Task: estimate the MACE-MPA-0 (machine-learned potential) result for Sc5SiS4 (space group I4/m).
Answer: unit cell volume (20 atoms) 362.5 Å³

Q: What does DFT-r2SCAN give for NiIn4Ag (space group P4/mmm)?
A: The unit cell volume (6 atoms) is 123.7 Å³ and the volume per atom is 20.61 Å³.

Q: What does DFT-r2SCAN give for ZnGaON (space group Pmc21)?
A: The unit cell volume is 93.52 Å³, the number of formula units Z is 2 and the volume per atom is 11.69 Å³.

Q: What does DFT-PBEsol give for MnFe2Ni9 (space group P-3m1)?
A: The unit cell volume (Z = 1) is 128.1 Å³.

Q: What does r2SCAN+rVV10+SOC give for GaSb3Se3Te3 (space group Pm)?
A: The unit cell volume (10 atoms) is 288.4 Å³.

Q: What does PBE+D3(BJ) give for HfReS2Se2 (space group P3m1)?
A: The unit cell volume is 123.1 Å³, the number of formula units Z is 1 and the volume per atom is 20.52 Å³.

Task: estimate the DFT-PBEsol result for ordered In2.5Ga0.5S4 (space group I-4).
Answer: unit cell volume 637.3 Å³ and number of atoms in the cell 28

Q: What does HSE12+SOC give for NbSi2C3 (space group P63mc)?
A: The unit cell volume is 138.0 Å³ and the number of formula units Z is 2.

Task: estimate the DFT-PBEsol result for BaSi (space group Cmcm).
Answer: unit cell volume (Z = 4) 240.3 Å³ and volume per atom 30.03 Å³

Task: estimate the DFT-PBE result for TiSiO4 (space group F-43m).
Answer: unit cell volume 506.7 Å³, number of atoms in the cell 24 and volume per atom 21.11 Å³

Task: estimate the r2SCAN+D4 result for SbO2(OH) (space group P-1).
Answer: unit cell volume (Z = 2) 112.5 Å³

Q: What does PET-OMat-S (machine-learned potential) give for MgZn3Te4 (space group Amm2)?
A: The unit cell volume is 493.0 Å³ and the number of formula units Z is 2.